DFT results

r2SCAN shifted to the HSE06 gap run on Ac(OH)₂Cl in P2₁/m, No. 11 finished: energy at which direct absorption first reaches 1 per micrometre = 6.47 eV, calculated absorption edge offset above Eg = 0.08 eV, energy at which direct absorption first reaches 10 per micrometre = 7.57 eV, α_dir(589 nm) = 0.00 per μm, photovoltaic efficiency limit of a 0.5 μm film from direct optical transitions = 0.0 %
r2SCAN+rVV10 shifted to the HSE06 gap run on Cs₃Dy₂TmSe₆ in C2/m, No. 12 (remark: 4f levels left out) finished: energy at which direct absorption first reaches 1 per micrometre = 3.35 eV, calculated absorption edge offset above Eg = 0.78 eV, energy at which direct absorption first reaches 10 per micrometre = 3.43 eV, α_dir(589 nm) = 0.00 per μm, photovoltaic efficiency limit of a 0.5 μm film from direct optical transitions = 1.5 %
r2SCAN shifted to the HSE06 gap run on PbCd(CO₃)₂ in R3̄, No. 148 finished: energy at which direct absorption first reaches 1 per micrometre = 5.40 eV, calculated absorption edge offset above Eg = 0.47 eV, energy at which direct absorption first reaches 10 per micrometre = 5.70 eV, α_dir(589 nm) = 0.00 per μm, photovoltaic efficiency limit of a 0.5 μm film from direct optical transitions = 0.0 %
r2SCAN+rVV10 shifted to the HSE06 gap run on C₁₇H₁₄Cl₂O₄ in P1̄, No. 2 finished: energy at which direct absorption first reaches 1 per micrometre = 5.04 eV, calculated absorption edge offset above Eg = 0.04 eV, energy at which direct absorption first reaches 10 per micrometre = 5.17 eV, α_dir(589 nm) = 0.00 per μm, photovoltaic efficiency limit of a 0.5 μm film from direct optical transitions = 0.0 %
r2SCAN shifted to the HSE06 gap run on Rb₂BO₂(OH) in Pnma, No. 62 finished: energy at which direct absorption first reaches 1 per micrometre = 5.74 eV, calculated absorption edge offset above Eg = 0.83 eV, energy at which direct absorption first reaches 10 per micrometre = 7.66 eV, α_dir(589 nm) = 0.00 per μm, photovoltaic efficiency limit of a 0.5 μm film from direct optical transitions = 0.0 %
r2SCAN shifted to the HSE06 gap + spin-orbit coupling run on KBiP4O12 in P21 finished: energy at which direct absorption first reaches 1 per micrometre = 5.34 eV, calculated absorption edge offset above Eg = 0.03 eV, energy at which direct absorption first reaches 10 per micrometre = 5.43 eV, α_dir(589 nm) = 0.00 per μm, photovoltaic efficiency limit of a 0.5 μm film from direct optical transitions = 0.0 %
r2SCAN+U shifted to the HSE06 gap run on TlMn(SO4)2 in P-1 finished: energy at which direct absorption first reaches 1 per micrometre = 2.85 eV, calculated absorption edge offset above Eg = 0.07 eV, energy at which direct absorption first reaches 10 per micrometre = 3.18 eV, α_dir(589 nm) = 0.00 per μm, photovoltaic efficiency limit of a 0.5 μm film from direct optical transitions = 6.4 %
r2SCAN shifted to the HSE06 gap run on La₄Zr₃O₁₂ in P1̄, No. 2 finished: energy at which direct absorption first reaches 1 per micrometre = 5.55 eV, calculated absorption edge offset above Eg = 0.34 eV, energy at which direct absorption first reaches 10 per micrometre = 6.00 eV, α_dir(589 nm) = 0.00 per μm, photovoltaic efficiency limit of a 0.5 μm film from direct optical transitions = 0.0 %
r2SCAN shifted to the HSE06 gap + spin-orbit coupling run on Pb₂(CO₃)F₂ in Pbcn, No. 60 finished: energy at which direct absorption first reaches 1 per micrometre = 4.74 eV, calculated absorption edge offset above Eg = 0.21 eV, energy at which direct absorption first reaches 10 per micrometre = 5.05 eV, α_dir(589 nm) = 0.00 per μm, photovoltaic efficiency limit of a 0.5 μm film from direct optical transitions = 0.0 %
r2SCAN+rVV10 shifted to the HSE06 gap run on C₃H₆N₄O₃ in C2/c, No. 15 finished: energy at which direct absorption first reaches 1 per micrometre = 5.89 eV, calculated absorption edge offset above Eg = 0.02 eV, energy at which direct absorption first reaches 10 per micrometre = 6.20 eV, α_dir(589 nm) = 0.00 per μm, photovoltaic efficiency limit of a 0.5 μm film from direct optical transitions = 0.0 %
r2SCAN+rVV10 shifted to the HSE06 gap run on LaBrCl2 in P21/m finished: energy at which direct absorption first reaches 1 per micrometre = 5.26 eV, calculated absorption edge offset above Eg = 0.11 eV, energy at which direct absorption first reaches 10 per micrometre = 5.38 eV, α_dir(589 nm) = 0.00 per μm, photovoltaic efficiency limit of a 0.5 μm film from direct optical transitions = 0.0 %
r2SCAN shifted to the HSE06 gap run on LuAl(BO₃)₂ in R3̄, No. 148 finished: energy at which direct absorption first reaches 1 per micrometre = 7.91 eV, calculated absorption edge offset above Eg = 0.13 eV, energy at which direct absorption first reaches 10 per micrometre = 8.32 eV, α_dir(589 nm) = 0.00 per μm, photovoltaic efficiency limit of a 0.5 μm film from direct optical transitions = 0.0 %
r2SCAN+rVV10 shifted to the HSE06 gap run on K₃LaY₂Se₆ in C2/m, No. 12 finished: energy at which direct absorption first reaches 1 per micrometre = 3.44 eV, calculated absorption edge offset above Eg = 0.59 eV, energy at which direct absorption first reaches 10 per micrometre = 3.60 eV, α_dir(589 nm) = 0.00 per μm, photovoltaic efficiency limit of a 0.5 μm film from direct optical transitions = 1.4 %
r2SCAN+rVV10 shifted to the HSE06 gap run on NaAgSnCl₆ in P3̄1c, No. 163 finished: energy at which direct absorption first reaches 1 per micrometre = 3.30 eV, calculated absorption edge offset above Eg = 0.45 eV, energy at which direct absorption first reaches 10 per micrometre = 3.48 eV, α_dir(589 nm) = 0.00 per μm, photovoltaic efficiency limit of a 0.5 μm film from direct optical transitions = 2.5 %
r2SCAN+rVV10 shifted to the HSE06 gap run on Ra3ThS7 in Imm2 finished: energy at which direct absorption first reaches 1 per micrometre = 3.27 eV, calculated absorption edge offset above Eg = 0.35 eV, energy at which direct absorption first reaches 10 per micrometre = 4.30 eV, α_dir(589 nm) = 0.00 per μm, photovoltaic efficiency limit of a 0.5 μm film from direct optical transitions = 1.9 %
r2SCAN+rVV10 shifted to the HSE06 gap run on RbNaNp2Br8 in P-1 finished: energy at which direct absorption first reaches 1 per micrometre = 3.33 eV, calculated absorption edge offset above Eg = 0.11 eV, α_dir(589 nm) = 0.00 per μm, photovoltaic efficiency limit of a 0.5 μm film from direct optical transitions = 1.9 %
r2SCAN+rVV10 shifted to the HSE06 gap run on RbInAl₂Cl₈ in R3̄, No. 148 finished: energy at which direct absorption first reaches 1 per micrometre = 5.14 eV, calculated absorption edge offset above Eg = 0.04 eV, energy at which direct absorption first reaches 10 per micrometre = 5.49 eV, α_dir(589 nm) = 0.00 per μm, photovoltaic efficiency limit of a 0.5 μm film from direct optical transitions = 0.0 %
r2SCAN+rVV10 shifted to the HSE06 gap run on CsLaGe₂Br₈ in P1̄, No. 2 finished: energy at which direct absorption first reaches 1 per micrometre = 3.90 eV, calculated absorption edge offset above Eg = 0.20 eV, energy at which direct absorption first reaches 10 per micrometre = 4.01 eV, α_dir(589 nm) = 0.00 per μm, photovoltaic efficiency limit of a 0.5 μm film from direct optical transitions = 0.1 %
r2SCAN+rVV10 shifted to the HSE06 gap run on LiAg₂BrCl₂ in Cmc2₁, No. 36 finished: energy at which direct absorption first reaches 1 per micrometre = 3.65 eV, calculated absorption edge offset above Eg = 0.37 eV, energy at which direct absorption first reaches 10 per micrometre = 4.72 eV, α_dir(589 nm) = 0.00 per μm, photovoltaic efficiency limit of a 0.5 μm film from direct optical transitions = 1.0 %
r2SCAN+U shifted to the HSE06 gap run on BaFe₃(CO₃)₄ in R3, No. 146 finished: energy at which direct absorption first reaches 1 per micrometre = 3.91 eV, calculated absorption edge offset above Eg = 0.12 eV, energy at which direct absorption first reaches 10 per micrometre = 6.18 eV, α_dir(589 nm) = 0.00 per μm, photovoltaic efficiency limit of a 0.5 μm film from direct optical transitions = 0.1 %
r2SCAN shifted to the HSE06 gap run on Na₂BaPbO₄ in I4̄2m, No. 121 finished: energy at which direct absorption first reaches 1 per micrometre = 3.11 eV, calculated absorption edge offset above Eg = 0.02 eV, energy at which direct absorption first reaches 10 per micrometre = 3.47 eV, α_dir(589 nm) = 0.00 per μm, photovoltaic efficiency limit of a 0.5 μm film from direct optical transitions = 3.4 %
r2SCAN shifted to the HSE06 gap run on Ca₂SnO₄ in Imma, No. 74 finished: energy at which direct absorption first reaches 1 per micrometre = 4.24 eV, calculated absorption edge offset above Eg = 0.50 eV, energy at which direct absorption first reaches 10 per micrometre = 5.45 eV, α_dir(589 nm) = 0.00 per μm, photovoltaic efficiency limit of a 0.5 μm film from direct optical transitions = 0.0 %
r2SCAN shifted to the HSE06 gap run on LiScSiO4 in Pnma finished: energy at which direct absorption first reaches 1 per micrometre = 6.74 eV, calculated absorption edge offset above Eg = 0.09 eV, energy at which direct absorption first reaches 10 per micrometre = 7.28 eV, α_dir(589 nm) = 0.00 per μm, photovoltaic efficiency limit of a 0.5 μm film from direct optical transitions = 0.0 %
r2SCAN+rVV10 shifted to the HSE06 gap run on C₉H₂₀LiN₃O₂S in P1̄, No. 2 finished: energy at which direct absorption first reaches 1 per micrometre = 5.25 eV, calculated absorption edge offset above Eg = 0.04 eV, energy at which direct absorption first reaches 10 per micrometre = 6.08 eV, α_dir(589 nm) = 0.00 per μm, photovoltaic efficiency limit of a 0.5 μm film from direct optical transitions = 0.0 %
r2SCAN shifted to the HSE06 gap run on BiScO₃ in R3c, No. 161 finished: energy at which direct absorption first reaches 1 per micrometre = 4.36 eV, calculated absorption edge offset above Eg = 0.07 eV, energy at which direct absorption first reaches 10 per micrometre = 4.48 eV, α_dir(589 nm) = 0.00 per μm, photovoltaic efficiency limit of a 0.5 μm film from direct optical transitions = 0.0 %
r2SCAN+rVV10 shifted to the HSE06 gap run on Rb₃AsCl₆ in P2₁/c, No. 14 finished: energy at which direct absorption first reaches 1 per micrometre = 4.49 eV, calculated absorption edge offset above Eg = 0.05 eV, energy at which direct absorption first reaches 10 per micrometre = 4.58 eV, α_dir(589 nm) = 0.00 per μm, photovoltaic efficiency limit of a 0.5 μm film from direct optical transitions = 0.0 %
r2SCAN shifted to the HSE06 gap + spin-orbit coupling run on C2H5IN6PbS in P21/c finished: energy at which direct absorption first reaches 1 per micrometre = 3.52 eV, calculated absorption edge offset above Eg = 0.04 eV, energy at which direct absorption first reaches 10 per micrometre = 3.66 eV, α_dir(589 nm) = 0.00 per μm, photovoltaic efficiency limit of a 0.5 μm film from direct optical transitions = 1.1 %
r2SCAN+rVV10 shifted to the HSE06 gap run on C₁₆H₁₁Cl₂CuN₃O₂ in P1̄, No. 2 finished: energy at which direct absorption first reaches 1 per micrometre = 3.30 eV, calculated absorption edge offset above Eg = 0.01 eV, energy at which direct absorption first reaches 10 per micrometre = 4.69 eV, α_dir(589 nm) = 0.00 per μm, photovoltaic efficiency limit of a 0.5 μm film from direct optical transitions = 1.6 %
r2SCAN+rVV10 shifted to the HSE06 gap run on SrCaIn₂Br₆ in R3, No. 146 finished: energy at which direct absorption first reaches 1 per micrometre = 4.32 eV, calculated absorption edge offset above Eg = 0.12 eV, energy at which direct absorption first reaches 10 per micrometre = 4.37 eV, α_dir(589 nm) = 0.00 per μm, photovoltaic efficiency limit of a 0.5 μm film from direct optical transitions = 0.0 %
r2SCAN shifted to the HSE06 gap run on CaTeO₃ in Pnma, No. 62 finished: energy at which direct absorption first reaches 1 per micrometre = 4.85 eV, calculated absorption edge offset above Eg = 0.15 eV, energy at which direct absorption first reaches 10 per micrometre = 5.19 eV, α_dir(589 nm) = 0.00 per μm, photovoltaic efficiency limit of a 0.5 μm film from direct optical transitions = 0.0 %
r2SCAN shifted to the HSE06 gap run on Rb₂Y₂SnO₆ in C2/m, No. 12 finished: energy at which direct absorption first reaches 1 per micrometre = 5.00 eV, calculated absorption edge offset above Eg = 0.27 eV, energy at which direct absorption first reaches 10 per micrometre = 5.54 eV, α_dir(589 nm) = 0.00 per μm, photovoltaic efficiency limit of a 0.5 μm film from direct optical transitions = 0.0 %
r2SCAN shifted to the HSE06 gap run on NaY₃SiS₇ in P6₃, No. 173 finished: energy at which direct absorption first reaches 1 per micrometre = 3.61 eV, calculated absorption edge offset above Eg = 0.44 eV, energy at which direct absorption first reaches 10 per micrometre = 3.92 eV, α_dir(589 nm) = 0.00 per μm, photovoltaic efficiency limit of a 0.5 μm film from direct optical transitions = 1.1 %